DFT results

cubic MnCdTl₂F₆ in Fm3̄m by r2SCAN+U → conduction-band effective mass 0.57 m0
Hg3Cd5S7Se in P3m1, on the lattice of Hg3Zn5S7Se by r²SCAN → conduction-band effective mass 0.11 m0
GeAs2Te4 in R-3m, sheet, 1 layer by r2SCAN+rVV10 → conduction-band effective mass 0.06 m0
tetragonal InMnMgO₄ in P4₁22 by r2SCAN+U → conduction-band effective mass 3.60 m0